Calculated properties

| crystal | system | method | adsorption energy of the undissociated CH4 molecule with the r²SCAN meta-GGA [eV] |
|---|---|---|---|
| PbMo6S8 Chevrel phase | (10-11) slab | r2SCAN meta-GGA | -0.21 |